* silver zinc gallium sulfide AgZnGaS3 (space group Cm, monoclinic), (0 1 0) slab: r²SCAN+rVV10 surface EA (semi-local DFT) 4.32 eV, surface semilocal ionization energy 5.64 eV
* ordered Sn0.5Ge0.5O2 (space group Cmmm, orthorhombic), (1 1 0) slab: r²SCAN+rVV10 (remark: from the mean of two faces 0.4 eV apart; about 0.7 eV less on a face of like energy) surface EA (semi-local DFT) 6.37 eV, surface semilocal ionization energy 8.26 eV